| compound | case | functional | adsorption energy ΔE_O calculated with the BEEF-vdW functional [eV] | E_ads of OOH (BEEF-vdW) [eV] | BEEF-vdW adsorption energy difference E_ads(O) − E_ads(OOH) [eV] |
|---|---|---|---|---|---|
| AuCu3-type LaPd₃ | (111) surface | BEEF-vdW, on RPBE's structures | 0.10 | 2.38 | -2.28 |